First-principles data

YAl2InN4 in C2/m; SevenNet-0 (machine-learned potential); volume of the unit cell 180.4 Å³; number of formula units Z 2